Computed values

According to PET-OMat-S (machine-learned potential), MoSn3S8 (No. 166) (remark: not the ground state) has a volume of the conventional unit cell (hexagonal axes) of 876.0 Å³ and a number of atoms in the cell of 36. At the r2SCAN+rVV10 level, Hg2MoO4 (No. 13) shows a cell volume of 260.7 Å³, a number of formula units Z of 2 and a volume per atom of 18.62 Å³. At the HSE06 level, ordered Ba0.25Sr0.25Ca0.5AuZn (No. 12) shows a cell volume V (24 atoms) of 593.5 Å³ and a volume per atom of 24.73 Å³. According to r2SCAN, Ac5Rh2O12 (No. 12) has a unit cell volume of 631.6 Å³ and a number of atoms in the cell of 38. At the r2SCAN level, U2As (No. 62) shows a unit cell volume of 253.7 Å³ and a number of formula units Z of 4. At the r2SCAN level, FeNi4Rh (No. 191) shows a unit-cell volume of 69.18 Å³ and a number of atoms in the cell of 6. According to SevenNet-0 (machine-learned potential), ordered VMo0.75W0.25 (No. 69) (remark: doubtful: it relaxed to a cell whose proportions differ from the given one's by over 8%) has a conventional cell volume of 469.6 Å³, a number of atoms in the cell of 32 and a volume per atom of 14.68 Å³. At the r2SCAN level, Sr16Al24O48Se3S (F-43m) shows a cell volume V (Z = 4) of 6451 Å³ and a volume per atom of 17.53 Å³. According to r2SCAN+rVV10, Ca5Al2Bi6 (No. 55) has a conventional cell volume of 793.3 Å³ and a number of atoms in the cell of 26. According to PBEsol, Pd3Ag2Bi (No. 65) has a volume of the conventional unit cell (12 atoms) of 202.1 Å³. According to HSE06, Sm2MgZrO6 (No. 14) has a unit cell volume of 251.6 Å³ and a number of atoms in the cell of 20. According to r2SCAN+D3(BJ), TiSn2S2Te2Se2 (No. 12) has a unit cell volume of 478.2 Å³ and a number of formula units Z of 2. At the BEEF-vdW level, Cu2CrS4 (P-42m) shows a volume of the conventional unit cell (7 atoms) of 156.7 Å³. At the PBEsol level, Rh2Cu4Al9 (No. 164) shows a volume of the conventional unit cell of 222.6 Å³ and a number of formula units Z of 1. At the PBEsol level, wurtzite HgTe (No. 186) shows a conventional cell volume of 139.2 Å³ and a number of atoms in the cell of 4. At the SevenNet-l3i5 (machine-learned potential) level, Rb2BaSrSb2 (No. 115) shows a volume of the unit cell of 293.1 Å³ and a number of formula units Z of 1. According to r2SCAN, Ba4Ir3O10 (P21/c) has a volume of the conventional unit cell of 510.0 Å³ and a number of formula units Z of 2. At the HSE06 level, Mg2HgSTe2 (No. 44) shows a volume of the conventional unit cell (Z = 2) of 365.6 Å³ and a volume per atom of 30.47 Å³. At the HSE06 level, MgCN2 (No. 166) shows a unit cell volume (hexagonal axes, Z = 3) of 130.9 Å³ and a volume per atom of 10.91 Å³. According to SG4, Rb2AuBr (No. 166) has a unit-cell volume (hexagonal axes, Z = 3) of 503.0 Å³. At the r2SCAN level, LiTaF6 (R-3) shows a conventional cell volume (hexagonal axes, 24 atoms) of 319.2 Å³. According to PET-MAD-S 1.6 (machine-learned potential), Mg2Cd3S4Se (No. 44) has a unit cell volume of 498.1 Å³ and a number of formula units Z of 2. According to PBEsol, Ru4Si3Ge (R3) has a unit cell volume (hexagonal axes) of 316.7 Å³, a number of formula units Z of 3 and a volume per atom of 13.20 Å³. At the PBEsol level, L21 Ni2VGa shows a volume of the conventional unit cell (16 atoms) of 187.8 Å³. At the PBE level, Li2TaNbO6 (R-3) shows a cell volume (hexagonal axes, 30 atoms) of 325.6 Å³. At the LDA level, Be2Ge2P3As (No. 5) shows a cell volume of 279.6 Å³, a number of formula units Z of 2 and a volume per atom of 17.47 Å³. At the PET-MAD-S 1.6+D3(BJ) (machine-learned potential) level, ZrCl4 (No. 13) shows a unit cell volume of 273.8 Å³, a number of atoms in the cell of 10 and a volume per atom of 27.38 Å³. At the r2SCAN level, LiNaMoS4 (No. 82) shows a unit-cell volume of 399.5 Å³, a number of formula units Z of 2 and a volume per atom of 28.54 Å³. At the r2SCAN+rVV10 level, Sr4Se3S (No. 166) shows a cell volume V (hexagonal axes) of 709.7 Å³, a number of formula units Z of 3 and a volume per atom of 29.57 Å³. According to r2SCAN, RbAs2F7 (P1) has a volume of the conventional unit cell of 181.2 Å³ and a number of atoms in the cell of 10. According to MACE-MPA-0 (machine-learned potential), Fe2PdNi5 (No. 55) has a unit-cell volume of 189.0 Å³ and a number of atoms in the cell of 16. At the r2SCAN level, Pt10As3Te17 (No. 1) shows a unit cell volume (Z = 1) of 749.1 Å³.